Simulation summary

Q: What does SevenNet-0 (machine-learned potential) give for SrCaAu2Ga2 in P-3m1?
A: The unit cell volume (6 atoms) is 143.5 Å³.

Q: What does r²SCAN+SOC give for Ta2Ti2WRu3 in P4mm?
A: The unit cell volume (8 atoms) is 123.5 Å³.

Task: estimate the HSE06 hybrid DFT result for HfZr2Cu in P4/mmm.
Answer: unit cell volume (Z = 1) 81.01 Å³

Task: estimate the r2SCAN meta-GGA result for La2NiH6 in Fm-3m.
Answer: unit cell volume 396.7 Å³, number of atoms in the cell 36 and volume per atom 11.02 Å³

Task: estimate the DFT-LDA result for Ag2AuSn in P3m1.
Answer: unit cell volume 73.34 Å³ and number of formula units Z 1

Task: estimate the r2SCAN meta-GGA result for TaMn2C2 in R-3m.
Answer: unit cell volume (hexagonal axes, Z = 3) 162.4 Å³ and volume per atom 10.83 Å³

Q: What does rVV10 give for ZrSn2S2Se4 in C2/m?
A: The cell volume V is 465.4 Å³, the number of atoms in the cell is 18 and the volume per atom is 25.86 Å³.

Task: estimate the AM05 result for Ir2Pt in Immm.
Answer: conventional cell volume 85.64 Å³ and number of atoms in the cell 6

Task: estimate the r²SCAN+rVV10 result for C13H15NO6 in P21.
Answer: unit cell volume (70 atoms) 585.2 Å³

Task: estimate the r2SCAN meta-GGA result for CsVO2Cl2 in Pnma.
Answer: volume of the unit cell (24 atoms) 645.6 Å³ and volume per atom 26.90 Å³

Q: What does HISS give for Nb2PdS4 in C2/m?
A: The unit cell volume (Z = 2) is 247.8 Å³ and the volume per atom is 17.70 Å³.

Q: What does r2SCAN meta-GGA give for Cu56Au12Si9 in R-3?
A: The volume of the unit cell (hexagonal axes) is 2904 Å³, the number of atoms in the cell is 231 and the volume per atom is 12.57 Å³.

Task: estimate the DFT (PBEsol) result for HfTe in P-6m2.
Answer: unit-cell volume (2 atoms) 45.36 Å³

Q: What does r2SCAN meta-GGA give for Be3CdS4 in P-43m?
A: The cell volume (8 atoms) is 135.8 Å³.

Task: estimate the DFT (PBE) result for RbKMg2F6 in Fm-3m.
Answer: unit cell volume 548.0 Å³ and number of formula units Z 4

Q: What does DFT (PBEsol) give for MgBe3Te4 in P-43m?
A: The unit cell volume is 197.8 Å³, the number of atoms in the cell is 8 and the volume per atom is 24.72 Å³.

Task: estimate the HISS result for Nb3WCN2 in Imm2.
Answer: cell volume V (14 atoms) 160.8 Å³

Task: estimate the r2SCAN meta-GGA result for Cd5S3Se2 in I-4m2.
Answer: unit cell volume (20 atoms) 535.4 Å³ and volume per atom 26.77 Å³

Q: What does r2SCAN meta-GGA give for NiAs-type SnCu?
A: The cell volume (4 atoms) is 74.34 Å³.

Task: estimate the HSE06 hybrid DFT result for YPd2 in Fd-3m.
Answer: conventional cell volume 449.1 Å³ and number of formula units Z 8

Q: What does PET-OMat-S (machine-learned potential) give for Sr2FeCoO6 in Fm-3m?
A: The unit cell volume is 467.3 Å³ and the number of formula units Z is 4.

Q: What does DFT-LDA give for TiClF in P63/mmc?
A: The unit cell volume is 109.5 Å³, the number of formula units Z is 2 and the volume per atom is 18.25 Å³.

Task: estimate the PET-MAD-S 1.6 (machine-learned potential) result for ZrNbCN in R3m.
Answer: volume of the conventional unit cell (hexagonal axes) 141.8 Å³ and number of atoms in the cell 12

Q: What does BEEF-vdW give for C15 uranium dialuminide (remark: doubtful)?
A: The unit cell volume (Z = 8) is 465.7 Å³.

Q: What does PET-OMat-S (machine-learned potential) give for Nb6Mo5Ge in Immm?
A: The unit cell volume is 406.7 Å³, the number of formula units Z is 2 and the volume per atom is 16.95 Å³.

Q: What does OFR2 give for InCuSn in F-43m?
A: The unit-cell volume (12 atoms) is 251.3 Å³ and the volume per atom is 20.94 Å³.

Q: What does HSE06+D3 give for Sb3As5Se12 in Pm?
A: The unit cell volume (20 atoms) is 519.6 Å³.

Task: estimate the r²SCAN+rVV10 result for Cu3Ni2S12 in P2/m.
Answer: unit cell volume 282.0 Å³ and number of formula units Z 1

Task: estimate the r2SCAN meta-GGA result for Co2NiPt2 in R3m.
Answer: volume of the conventional unit cell (hexagonal axes, 15 atoms) 196.1 Å³

Task: estimate the HSE06 hybrid DFT result for Mg3Cu4In in I4/mmm.
Answer: cell volume V 253.7 Å³ and number of atoms in the cell 16

Q: What does DFT-LDA give for GaSb11 in Cm?
A: The unit cell volume is 682.8 Å³ and the number of atoms in the cell is 24.

Task: estimate the PBE+U result for Eu3Co6Sn5 in Immm.
Answer: conventional cell volume 565.0 Å³ and number of atoms in the cell 28